Calculated properties

Task: estimate the DFT (r2SCAN) result for PtIn (space group C2/m).
Answer: density 13.65 g/cm³, cohesive energy 4.61 eV/atom and states at Fermi level 0.33 per eV per atom

Q: What does DFT (r2SCAN) give for cubic Sc3CSb (space group Pm-3m, cubic)?
A: The density is 4.85 g/cm³, the cohesive energy is 5.34 eV/atom and the states at Fermi level is 0.59 per eV per atom.

Q: What does r2SCAN+rVV10 give for UOF2 (space group Cmcm)?
A: The density is 9.92 g/cm³ and the cohesive energy is 6.55 eV/atom.

Q: What does DFT (r2SCAN) give for Ag2RuO4 (space group Fd-3m)?
A: The density is 6.50 g/cm³, the energy above competing phases is 63 meV/atom and the cohesive energy is 3.90 eV/atom.